Simulation summary

We ran r2SCAN on Sc2InAl in Pmmm and found that its interband ε2 (0.5 eV) is 63, its interband ε2 (0.75 eV) is 36, its interband ε2 (1 eV) is 26, its interband ε2 (1.25 eV) is 18, its interband ε2 (1.5 eV) is 17 and its interband ε2 (2 eV) is 17. When trigonal AlAu3Ag7 in No. 156 is calculated with r2SCAN, the unscreened plasma energy of free electrons is 5.71 eV, the least unscreened plasma energy over polarisations is 5.60 eV, the plasmonic quality −ε1/ε2 at 633 nm is 2.4, the sunlight absorbed by an opaque piece is 20 %, the daylight through a 10 nm film is 44 % and the width of hyperbolic range is 0.00 eV. When tetragonal AgPd3La2Ge4 in No. 115 is calculated with r2SCAN, the electrons per atom (filled shells, La 5d) is 2.1, the band centre from the Fermi level (filled shells, La 5d) is -2.40 eV, the electrons per atom (filled shells, La 4f) is 0.2, the band centre from the Fermi level (filled shells, La 4f) is -1.81 eV, the electrons per atom (filled shells, Pd 4d) is 9.2 and the band centre from the Fermi level (filled shells, Pd 4d) is -3.58 eV. When tetragonal BiPd5Se in No. 123 is calculated with r2SCAN, the electrons per atom (filled shells, Se 4p) is 4.2 and the band centre from the Fermi level (filled shells, Se 4p) is -5.61 eV.